Simulation summary

With r2SCAN, we obtain for NbNi6Zr in No. 187 a stiffness matrix element C11 of 347 GPa, a stiffness matrix element C12 of 144 GPa, a stiffness matrix element C13 of 135 GPa, a stiffness matrix element C33 of 368 GPa and a stiffness matrix element C44 of 63.4 GPa.

With r2SCAN, we obtain for Ag5SrY4 in No. 123 a stiffness matrix element C11 of 89.0 GPa, a stiffness matrix element C12 of 46.7 GPa, a stiffness matrix element C13 of 45.6 GPa, a stiffness matrix element C33 of 93.5 GPa, a stiffness matrix element C44 of 26.8 GPa and a stiffness matrix element C66 of 31.4 GPa.

With r2SCAN+rVV10, we obtain for Au3Bi3Sr in No. 176 a stiffness matrix element C11 of 66.5 GPa, a stiffness matrix element C12 of 40.2 GPa, a stiffness matrix element C13 of 51.3 GPa, a stiffness matrix element C33 of 102 GPa and a stiffness matrix element C44 of 22.2 GPa.

Calculations on KO5TeV in No. 14 with r2SCAN yield a stiffness matrix element C46 of 6.3 GPa.

With r2SCAN+U, we obtain for CeCr4Mn3O12 in No. 204 a stiffness matrix element C11 of 394 GPa, a stiffness matrix element C12 of 132 GPa and a stiffness matrix element C44 of 105 GPa.

Calculations on Sc2BiAs in P63/mmc with r2SCAN yield a stiffness matrix element C11 of 123 GPa, a stiffness matrix element C12 of 44.8 GPa, a stiffness matrix element C13 of 56.9 GPa, a stiffness matrix element C33 of 128 GPa and a stiffness matrix element C44 of 64.7 GPa.

With r2SCAN, we obtain for Al4Ca2MgZn3 in No. 115 a stiffness matrix element C11 of 82.0 GPa, a stiffness matrix element C12 of 50.7 GPa, a stiffness matrix element C13 of 42.6 GPa, a stiffness matrix element C33 of 102 GPa, a stiffness matrix element C44 of 45.8 GPa and a stiffness matrix element C66 of 46.2 GPa.

With r2SCAN, we obtain for AgAu4Pt in No. 65 a stiffness matrix element C11 of 188 GPa, a stiffness matrix element C12 of 151 GPa, a stiffness matrix element C13 of 133 GPa, a stiffness matrix element C22 of 181 GPa, a stiffness matrix element C23 of 156 GPa and a stiffness matrix element C33 of 189 GPa.

With r2SCAN, we obtain for C3Ti2W in No. 12 a stiffness matrix element C44 of 227 GPa, a stiffness matrix element C55 of 232 GPa, a stiffness matrix element C66 of 225 GPa, a stiffness matrix element C15 of -34.7 GPa, a stiffness matrix element C25 of 34.8 GPa and a stiffness matrix element C35 of 1.0 GPa.

With r2SCAN+rVV10, we obtain for F5IN2O4 in No. 2 a stiffness matrix element C45 of 2.0 GPa, a stiffness matrix element C46 of -2.0 GPa and a stiffness matrix element C56 of 0.8 GPa.

Calculations on NbSn4Ti in No. 140 with r2SCAN yield a stiffness matrix element C11 of 141 GPa, a stiffness matrix element C12 of 56.3 GPa, a stiffness matrix element C13 of 74.3 GPa, a stiffness matrix element C33 of 161 GPa, a stiffness matrix element C44 of 40.4 GPa and a stiffness matrix element C66 of 60.1 GPa.

With r2SCAN, we obtain for Al2Ca5O14Si3 in No. 15 a stiffness matrix element C44 of 86.3 GPa, a stiffness matrix element C55 of 85.6 GPa, a stiffness matrix element C66 of 107 GPa, a stiffness matrix element C15 of 16.9 GPa, a stiffness matrix element C25 of -19.8 GPa and a stiffness matrix element C35 of 1.1 GPa.

With r2SCAN, we obtain for Ge4V3Zr2 in No. 62 a stiffness matrix element C11 of 271 GPa, a stiffness matrix element C12 of 74.5 GPa, a stiffness matrix element C13 of 61.0 GPa, a stiffness matrix element C22 of 259 GPa, a stiffness matrix element C23 of 85.0 GPa and a stiffness matrix element C33 of 254 GPa.

Calculations on CuF6Mn in No. 148 with r2SCAN+U yield a stiffness matrix element C11 of 65.5 GPa, a stiffness matrix element C12 of 5.6 GPa, a stiffness matrix element C13 of 36.8 GPa, a stiffness matrix element C33 of 115 GPa, a stiffness matrix element C44 of 37.0 GPa and a stiffness matrix element C14 of -10.8 GPa.

With r2SCAN, we obtain for Ti5TaCo4 in P4/mmm a stiffness matrix element C11 of 275 GPa, a stiffness matrix element C12 of 86.4 GPa, a stiffness matrix element C13 of 121 GPa, a stiffness matrix element C33 of 220 GPa, a stiffness matrix element C44 of 92.5 GPa and a stiffness matrix element C66 of 71.2 GPa.

With r2SCAN+rVV10, we obtain for AsNbO4 in No. 2 a stiffness matrix element C24 of -0.2 GPa, a stiffness matrix element C25 of -9.2 GPa, a stiffness matrix element C26 of 21.2 GPa, a stiffness matrix element C34 of -4.2 GPa, a stiffness matrix element C35 of 4.3 GPa and a stiffness matrix element C36 of 0.2 GPa.

With r2SCAN, we obtain for B19 IrW a stiffness matrix element C44 of 161 GPa, a stiffness matrix element C55 of 172 GPa and a stiffness matrix element C66 of 194 GPa.

With r2SCAN, we obtain for GeRh3Zr4 in No. 6 a stiffness matrix element C44 of 66.4 GPa, a stiffness matrix element C55 of 35.3 GPa, a stiffness matrix element C66 of 70.3 GPa, a stiffness matrix element C15 of -0.6 GPa, a stiffness matrix element C25 of 0.2 GPa and a stiffness matrix element C35 of -6.5 GPa.

Calculations on Al3Zr5 in No. 140 with r2SCAN yield a stiffness matrix element C11 of 210 GPa, a stiffness matrix element C12 of 59.4 GPa, a stiffness matrix element C13 of 61.6 GPa, a stiffness matrix element C33 of 182 GPa, a stiffness matrix element C44 of 41.6 GPa and a stiffness matrix element C66 of 75.5 GPa.

Calculations on Cr2MnO8Te in No. 65 with r2SCAN+U yield a stiffness matrix element C11 of 540 GPa, a stiffness matrix element C12 of 20.5 GPa, a stiffness matrix element C13 of 159 GPa, a stiffness matrix element C22 of 413 GPa, a stiffness matrix element C23 of 126 GPa and a stiffness matrix element C33 of 476 GPa.

With r2SCAN, we obtain for Nb3Sb2Te5 in No. 217 a stiffness matrix element C11 of 178 GPa, a stiffness matrix element C12 of 58.7 GPa and a stiffness matrix element C44 of 78.3 GPa.

With r2SCAN, we obtain for Bi3SbO7 in P-1 a stiffness matrix element C45 of -21.2 GPa, a stiffness matrix element C46 of -1.3 GPa and a stiffness matrix element C56 of 7.3 GPa.

With r2SCAN, we obtain for GaIr6Sc5 in No. 71 a stiffness matrix element C11 of 313 GPa, a stiffness matrix element C12 of 137 GPa, a stiffness matrix element C13 of 120 GPa, a stiffness matrix element C22 of 293 GPa, a stiffness matrix element C23 of 135 GPa and a stiffness matrix element C33 of 316 GPa.

Calculations on FeNi2Pd6 in No. 69 with r2SCAN yield a stiffness matrix element C44 of 100 GPa, a stiffness matrix element C55 of 90.4 GPa and a stiffness matrix element C66 of 100 GPa.

With r2SCAN, we obtain for Ag4Al4Mg3 in No. 71 a stiffness matrix element C11 of 106 GPa, a stiffness matrix element C12 of 57.5 GPa, a stiffness matrix element C13 of 52.2 GPa, a stiffness matrix element C22 of 126 GPa, a stiffness matrix element C23 of 52.1 GPa and a stiffness matrix element C33 of 121 GPa.

With r2SCAN, we obtain for AgO7P2Sr in No. 14 a stiffness matrix element C46 of -10.3 GPa.

Calculations on PSiSn in No. 63 with r2SCAN+rVV10 yield a stiffness matrix element C44 of 65.7 GPa, a stiffness matrix element C55 of 25.2 GPa and a stiffness matrix element C66 of 11.8 GPa.

With r2SCAN, we obtain for B4Nb3Zr in No. 25 a stiffness matrix element C44 of 202 GPa, a stiffness matrix element C55 of 185 GPa and a stiffness matrix element C66 of 235 GPa.

Calculations on FeGa2S2Se2 in No. 5 with r2SCAN yield a stiffness matrix element C46 of 0.1 GPa.

Calculations on Au2Mg3Sn in No. 123 with r2SCAN yield a stiffness matrix element C11 of 98.3 GPa, a stiffness matrix element C12 of 58.2 GPa, a stiffness matrix element C13 of 55.3 GPa, a stiffness matrix element C33 of 92.5 GPa, a stiffness matrix element C44 of 9.9 GPa and a stiffness matrix element C66 of 37.3 GPa.

With r2SCAN+U, we obtain for Cr3NaO8 in No. 12 a stiffness matrix element C44 of 39.6 GPa, a stiffness matrix element C55 of 21.0 GPa, a stiffness matrix element C66 of 35.5 GPa, a stiffness matrix element C15 of 11.1 GPa, a stiffness matrix element C25 of 5.3 GPa and a stiffness matrix element C35 of 1.6 GPa.

Calculations on Ba2Ag2Sn in C2/c with r2SCAN yield a stiffness matrix element C11 of 54.2 GPa, a stiffness matrix element C12 of 28.8 GPa, a stiffness matrix element C13 of 25.3 GPa, a stiffness matrix element C22 of 60.4 GPa, a stiffness matrix element C23 of 26.2 GPa and a stiffness matrix element C33 of 62.0 GPa.